* orthorhombic LaGaOS2 (#57), at T = 600 K: r²SCAN lattice contribution to the thermal conductivity parallel to a 1.3 W/mK, LTC along the b-axis 1.4 W/mK, lattice part of the thermal conductivity along c 1.7 W/mK
* orthorhombic Cu(O2)F (#20), at T = 600 K: r²SCAN+rVV10 lattice contribution to the thermal conductivity 4.3 W/mK, k_L (no isotope scattering) 4.3 W/mK, lattice thermal conductivity at a crystallite size of 100 nm 3.7 W/mK, thermal diffusivity due to phonons 1.2 mm²/s, C_V 3.70 MJ/(m³ K), heat-capacity-weighted anharmonic phonon linewidth as a percentage of frequency 4.2
* MnCoGa (P-3m1), double counting: fixed, bands: pbesol, kelvin: 600: PBEsol+DMFT at 600 K with a fixed double counting, paramagnetic DMFT spectral gap in the paramagnetic state 0.0 eV, DMFT long-time local moment along one axis in the paramagnetic state, maximum over sites 3.40 Bohr magnetons, maximum DMFT instantaneous local moment √⟨m_z²⟩ 3.59 Bohr magnetons
* ErHg3 (P63/mmc), (20-21) surface: r²SCAN workfunction 3.9 eV
* tetragonal NbO(PO4) (#85), holes: HSE06 + SOC Seebeck coefficient at 900 K and a carrier concentration of 1e+18 cm⁻³ 857 uV/K, Seebeck coefficient at 900 K and a carrier concentration of 1e+19 cm⁻³ 659 uV/K, Seebeck coefficient at 900 K and a carrier concentration of 1e+20 cm⁻³ 460 uV/K, Seebeck coefficient at 900 K and a carrier concentration of 1e+21 cm⁻³ 263 uV/K
* Cs2CdSn3Se8 (P212121), Co on Sn's site, site 4a at 0.23 0.43 0.98: r²SCAN+rVV10 with HSE06 band edges ZPL energy for electron capture by the +1 charge state 1.58 eV, lattice relaxation energy for electron capture by the +1 charge state 0.49 eV, mean phonon energy E_ph for capture of an electron by the +1 charge state 18 meV, lower limit of the Huang-Rhys parameter for electron capture at q = +1 26.8, classical ΔE_b for nonradiative electron capture at charge +1 0.61 eV, free-to-bound emission peak (radiative electron capture, initial q = +1) 1.09 eV
* hexagonal HfTiNi4Al2 (#187): r²SCAN (remark: metallic, and in good metals electrons carry most of the heat) ratio of bulk to shear moduli (K/G) 2.40, P-wave velocity V_P 5.80 km/s, transverse elastic wave velocity v_t 3.00 km/s, average speed of sound 3.36 km/s, Debye characteristic temperature 419 K, amorphous limit of the lattice thermal conductivity 1.2 W/mK
* MgRu6As4 (P-6m2): r²SCAN interband contribution to ε_2 at 3 eV 15, interband contribution to ε_2 at 5 eV 11